First-principles data

Crystal  Space group  Theory  Result
Ba2Au5In3  P-4m2  r2SCAN meta-GGA  states at Fermi level with spin-orbit coupling 0.34 per eV per atom
Sr2Pt4SbAs3  P-4m2  r2SCAN meta-GGA  states at Fermi level with spin-orbit coupling 0.51 per eV per atom
La-Au-Ga compound LaAuGa  P6̄m2  r2SCAN meta-GGA  states at Fermi level with spin-orbit coupling 0.45 per eV per atom
Ta11Ru  Immm  r2SCAN meta-GGA  states at Fermi level with spin-orbit coupling 1.01 per eV per atom; cohesive energy with spin-orbit coupling 7.50 eV/atom
Nb-W-Fe compound Nb₃WFe₈  P3m1  r2SCAN meta-GGA  states at Fermi level with spin-orbit coupling 0.80 per eV per atom; cohesive energy with spin-orbit coupling 5.27 eV/atom
Y-Ir-Pt-Al compound Y₂IrPtAl₄  Amm2  r2SCAN meta-GGA  states at Fermi level with spin-orbit coupling 0.52 per eV per atom; cohesive energy with spin-orbit coupling 5.26 eV/atom
neptunium beryllium silicide NpBe₂Si₂  P4/nmm  r2SCAN meta-GGA  states at Fermi level with spin-orbit coupling 0.33 per eV per atom
Nb2WAu  Cmmm  r2SCAN meta-GGA  states at Fermi level with spin-orbit coupling 0.59 per eV per atom
silver hafnium fluoride Ag₃HfF₈  Pm3̄m  r2SCAN meta-GGA  states at Fermi level with spin-orbit coupling 0.80 per eV per atom
Hf-Ni-Pd compound HfNiPd  Amm2  r2SCAN meta-GGA  states at Fermi level with spin-orbit coupling 0.35 per eV per atom
NbRh2Pt6  P42/mnm  r2SCAN meta-GGA  states at Fermi level with spin-orbit coupling 0.95 per eV per atom; cohesive energy with spin-orbit coupling 5.70 eV/atom
Ni₆AsTe₂  I4mm  r2SCAN meta-GGA  states at Fermi level with spin-orbit coupling 0.61 per eV per atom
cubic Ti₃Sb  -  r2SCAN meta-GGA  states at Fermi level with spin-orbit coupling 0.63 per eV per atom
lanthanum gold gallium silicide LaAu₂GaSi  P4/nmm  r2SCAN meta-GGA  states at Fermi level with spin-orbit coupling 0.35 per eV per atom
barium bismuth indium oxide Ba₃Bi₂InO₉  P3̄m1  r2SCAN meta-GGA  states at Fermi level with spin-orbit coupling 0.06 per eV per atom
Sr-Au-Zn compound Sr₃Au₄Zn₂  C2/m  r2SCAN meta-GGA  states at Fermi level with spin-orbit coupling 0.47 per eV per atom
Y-In-Bi compound YIn₂Bi  P4/mmm  r2SCAN+rVV10  states at Fermi level with spin-orbit coupling 0.44 per eV per atom
cobalt rhodium telluride CoRhTe₄  P2/m  r2SCAN+rVV10  states at Fermi level with spin-orbit coupling 0.47 per eV per atom
Y₅SbS₄  Immm  r2SCAN meta-GGA  states at Fermi level with spin-orbit coupling 0.43 per eV per atom
Y-Pd-Pt compound Y₂PdPt  P2₁/m  r2SCAN meta-GGA  states at Fermi level with spin-orbit coupling 0.58 per eV per atom
Zr-Ta compound Zr₄Ta₃  P6/mmm  r2SCAN meta-GGA  states at Fermi level with spin-orbit coupling 1.28 per eV per atom; cohesive energy with spin-orbit coupling 6.30 eV/atom
Y-Ru-Au-Al compound Y₂RuAuAl₄  Amm2  r2SCAN meta-GGA  states at Fermi level with spin-orbit coupling 0.54 per eV per atom
strontium palladium copper antimonide Sr₂Pd₅Cu₂Sb  P4/mbm  r2SCAN meta-GGA  states at Fermi level with spin-orbit coupling 0.19 per eV per atom
B2 thorium monotelluride  -  r2SCAN+rVV10  states at Fermi level with spin-orbit coupling 0.42 per eV per atom